Calculated properties

Formula, Space group, Theory, Lowest optical phonon at the zone centre (negative if imaginary) [cm⁻¹]
HfAg5, P4/mmm, HSEsol, 54.98